[DFT (r2SCAN)] amorphous Si76Al24 oxynitride with 43% N (remark: a learned potential made the glass): static dielectric constant = 7.065
[DFT (r2SCAN)] amorphous Ta52Ge27Pb21 oxide (remark: a learned potential made the glass): static dielectric constant = 16.758